DFT results

| crystal | symmetry | functional | result |
|---|---|---|---|
| CuInI4 | R-3m | optB88-vdW | unit cell volume (hexagonal axes) 1225 Å³; number of formula units Z 6 |
| L12 FePd3 | - | GGA-PBE | unit cell volume (Z = 1) 58.84 Å³ |
| MgBeC | P4/nmm | r2SCAN+rVV10 | unit cell volume (6 atoms) 54.18 Å³; volume per atom 9.030 Å³ |
| InGaAs2 | Aem2 | r²SCAN | unit cell volume 815.1 Å³; number of formula units Z 8 |